First-principles data

GaNb3(PO4)6 [R3, No. 146]
functional: DFT-r2SCAN
C15: 3.2 GPa

NbCoIrZn [F-43m, No. 216]
functional: DFT-r2SCAN
C11: 271 GPa
C12: 191 GPa
C44: 117 GPa